According to r2SCAN+rVV10, Bi2IrNbHf4 (space group I4/mcm) (remark: with spin-orbit coupling) has an E_hull (compound itself excluded from the hull) of 31 meV/atom. According to r2SCAN with HSE06 band edges, a nickel dopant on a zinc site in zinc-blende ZnSe (remark: further charges may be stable) has an E_ZPL (hole capture, initial charge -1) of 1.83 eV, a Franck–Condon relaxation energy on hole trapping by the -1 charge state of 0.20 eV, a mean phonon energy of the q → q + 1 hole-capture transition with q = -1 of 21 meV, a Huang–Rhys factor S (lower bound, hole capture, q = -1) of 9.2, a ΔEb (classical, nonradiative hole capture, q = -1) of 3.37 eV and a luminescence band maximum for radiative capture of a hole by the defect with charge -1 of 1.63 eV. At the r²SCAN level, Ir5Ti6Ge (space group C2/m) shows an average Bader charge of Ti of 1.45 e, an average Bader charge of Ir of -1.57 e and an average Bader charge of Ge of -0.87 e. At the r²SCAN level, half-Heusler BiPtSc shows an incompressibility of 110 GPa.